Computed values

According to r2SCAN, PuNaCs2F6 [Fm-3m, #225] has an on-site magnetic moment m_Pu of 4.36 μB.